DFT results

Calculations on V2Si5C7 in R3m with GGA-PBEsol yield a volume of the unit cell (hexagonal axes, 42 atoms) of 446.9 Å³ and a volume per atom of 10.64 Å³. Calculations on CsBaH3 in Pm-3m with r²SCAN yield a volume of the unit cell (Z = 1) of 139.3 Å³ and a volume per atom of 27.86 Å³. Calculations on HfMoTi2S8 in P3m1 with rVV10 yield a volume of the unit cell (12 atoms) of 240.0 Å³. Calculations on Pb3Zn2SeSTe3 in Cm with HSE yield a volume of the unit cell (Z = 2) of 651.6 Å³. Calculations on K3In3Bi2 in P-6m2 with PET-OMat-S (machine-learned potential) yield a volume of the unit cell (8 atoms) of 315.8 Å³ and a volume per atom of 39.47 Å³. Calculations on MgB2SeS3 in Cm with GGA-PBEsol yield a volume of the unit cell of 245.4 Å³ and a number of formula units Z of 2. With GGA-PBEsol, we obtain for TiO2 in Fd-3m a volume of the unit cell of 577.3 Å³ and a number of formula units Z of 16. Calculations on Ni4Cu3 in I4/mmm with r²SCAN yield a volume of the unit cell of 152.5 Å³, a number of formula units Z of 2 and a volume per atom of 10.89 Å³. With GGA-PBE, we obtain for Ge2Sb2Se2S3 in Cm a volume of the unit cell of 463.8 Å³ and a number of atoms in the cell of 18. Calculations on rhodochrosite (MnCO3) in R-3c with SevenNet-l3i5 (machine-learned potential) yield a volume of the unit cell (hexagonal axes) of 323.1 Å³, a number of atoms in the cell of 30 and a volume per atom of 10.77 Å³. Calculations on Ti3WCN3 in P4/mmm with SevenNet-l3i5 (machine-learned potential) yield a volume of the unit cell (Z = 1) of 78.96 Å³ and a volume per atom of 9.870 Å³. With HSE, we obtain for Au3AgZn4 in R-3m a volume of the unit cell (hexagonal axes, 24 atoms) of 381.7 Å³ and a volume per atom of 15.91 Å³. Calculations on InGaSSe in P63mc with rVV10 yield a volume of the unit cell of 211.9 Å³ and a number of atoms in the cell of 8. With DFT-LDA, we obtain for rutile SnO2 in P42/mnm a volume of the unit cell of 71.33 Å³ and a number of formula units Z of 2. With GGA-PBE, we obtain for Sc3Zr2Co in P63/mmc a volume of the unit cell of 251.3 Å³ and a number of atoms in the cell of 12. Calculations on LaCoAl4 in Cmcm with PET-OMat-S (machine-learned potential) yield a volume of the unit cell (Z = 4) of 446.2 Å³ and a volume per atom of 18.59 Å³. Calculations on Ni2Sc2O5 in P21/c with r2SCAN+U yield a volume of the unit cell of 733.0 Å³ and a number of formula units Z of 8. With GGA-PBEsol, we obtain for IrCu5 in R32 a volume of the unit cell (hexagonal axes, 18 atoms) of 214.7 Å³ and a volume per atom of 11.93 Å³. Calculations on GaAsO4 in C2221 with HSE yield a volume of the unit cell (Z = 4) of 380.4 Å³. With GGA-PBEsol, we obtain for ZrSe in P63/mmc a volume of the unit cell (Z = 2) of 77.02 Å³ and a volume per atom of 19.25 Å³. Calculations on CrHfF7 in P21 with PBE+U yield a volume of the unit cell of 266.4 Å³, a number of formula units Z of 2 and a volume per atom of 14.80 Å³. With r²SCAN, we obtain for CdHgSSe in P3m1 a volume of the unit cell (4 atoms) of 110.2 Å³. Calculations on RbAu(OH)4 in Amm2 with r²SCAN yield a volume of the unit cell of 237.6 Å³ and a number of atoms in the cell of 20. Calculations on D022 VAl3 with TM yield a volume of the unit cell (8 atoms) of 114.7 Å³. Calculations on Ti3MoCo2 in Fmm2 with GGA-PBE yield a volume of the unit cell of 345.0 Å³ and a number of formula units Z of 4. With r²SCAN, we obtain for Nb5Pd4As4 in I4/m a volume of the unit cell (Z = 2) of 420.7 Å³. With HSE, we obtain for BaNiSn3 in I4mm a volume of the unit cell of 253.8 Å³ and a number of formula units Z of 2. Calculations on Sr2RuNbO6 in P4/mcc with GGA-PBEsol yield a volume of the unit cell (20 atoms) of 248.0 Å³ and a volume per atom of 12.40 Å³. Calculations on MgZrCo in Cmcm with r2SCAN+rVV10 yield a volume of the unit cell (Z = 4) of 218.5 Å³. Calculations on AlAs in P63mc with r2SCAN+rVV10 yield a volume of the unit cell (Z = 4) of 181.8 Å³. With r²SCAN, we obtain for K3Na2Br5 in I4/mmm a volume of the unit cell of 649.5 Å³ and a number of formula units Z of 2. With rev-vdW-DF2, we obtain for BeSrF4 in Pmmn a volume of the unit cell (12 atoms) of 167.0 Å³ and a volume per atom of 13.92 Å³.